First-principles data

HSE06 hybrid DFT run on orthorhombic Cr3Ta8O24 (space group Imm2, No. 44) finished: maximum absolute site-projected moment within Cr spheres = 2.63 μB, maximum absolute site-projected moment within Ta spheres = 0.13 μB
HSE06 hybrid DFT run on AgMnBr4 (space group C2/m) finished: maximum absolute site-projected moment within Mn spheres = 4.49 μB, maximum absolute site-projected moment within Ag spheres = 0.28 μB, maximum absolute site-projected moment within Br spheres = 0.21 μB
HSE06 hybrid DFT run on tetragonal Cs2TiBr4 (space group I4/mmm, No. 139) finished: maximum absolute site-projected moment within Ti spheres = 1.63 μB
HSE06 hybrid DFT run on monoclinic Ba4PtHgI2 (space group P2/m, No. 10) finished: maximum absolute site-projected moment within Hg spheres = 0.25 μB
HSE06 hybrid DFT run on cubic Fr2MoBr6 (space group Fm-3m, No. 225) finished: maximum absolute site-projected moment within Mo spheres = 1.52 μB
HSE06 hybrid DFT run on tetragonal MnIrO4 (space group I4_1md, No. 109) finished: maximum absolute site-projected moment within Mn spheres = 2.76 μB, maximum absolute site-projected moment within Ir spheres = 0.50 μB, maximum absolute site-projected moment within O spheres = 0.15 μB
HSE06 hybrid DFT run on monoclinic YMnF5 (space group C2/c, No. 15) finished: maximum absolute site-projected moment within Mn spheres = 4.22 μB
HSE06 hybrid DFT run on monoclinic Cu2Mn3O8 (space group C2/m, No. 12) finished: maximum absolute site-projected moment within Mn spheres = 2.63 μB, maximum absolute site-projected moment within Cu spheres = 0.77 μB, maximum absolute site-projected moment within O spheres = 0.14 μB
HSE06 hybrid DFT run on monoclinic Sr2Cu(PO4)2 (space group C2/m, No. 12) finished: maximum absolute site-projected moment within Cu spheres = 0.76 μB
HSE06 hybrid DFT run on tetragonal CaAg5F8 (space group I-4, No. 82) finished: maximum absolute site-projected moment within Ag spheres = 0.59 μB
HSE06 hybrid DFT run on rhombohedral Li2Ba2PtO6 (space group R-3m, No. 166) finished: maximum absolute site-projected moment within Pt spheres = 0.67 μB, maximum absolute site-projected moment within O spheres = 0.16 μB
HSE06 hybrid DFT run on monoclinic SrFe2(SO3)4 (space group P2/m, No. 10) finished: maximum absolute site-projected moment within Fe spheres = 4.07 μB